Simulation summary

crystal	theory	DOS at E_F [per eV per atom]
L12-ordered Mn3Ir	r²SCAN	0.37